Calculated properties

formula & space group & theory & result \\
\hline
HfZrV2Ge2 & P4mm & PBEsol & unit cell volume (6 atoms) 97.49 Å³; volume per atom 16.25 Å³ \\
monoclinic PS$_{2}$SbSe & P2$_{1}$/c, No. 14 & r2SCAN+D4 & conventional cell volume (Z = 4) 512.2 Å³; volume per atom 25.61 Å³ \\
monoclinic O$_{7}$Sc$_{2}$SiSn & Cm, No. 8 & PBEsol & unit-cell volume 283.1 Å³; number of atoms in the cell 22; volume per atom 12.87 Å³ \\
hexagonal Cr$_{3}$H$_{4}$Mo & P6$_{3}$/mmc, No. 194 & PBEsol & unit cell volume 113.3 Å³; number of formula units Z 2 \\
Ti2Mo & C2/m & PET-OMat-S (machine-learned potential) & unit-cell volume 99.54 Å³; number of atoms in the cell 6 \\
low cristobalite (O$_{2}$Si) & - & HSE06 & unit-cell volume (Z = 4) 182.1 Å³; volume per atom 15.17 Å³ \\
tetragonal NbPd$_{2}$Ta & P4/mmm, No. 123 & r2SCAN+D3(BJ)-ATM+SOC & volume of the conventional unit cell 63.78 Å³; number of atoms in the cell 4; volume per atom 15.95 Å³ \\
tetragonal AgAuSn & I4/mmm, No. 139 & PBEsol & unit cell volume 236.6 Å³; number of formula units Z 4; volume per atom 19.72 Å³ \\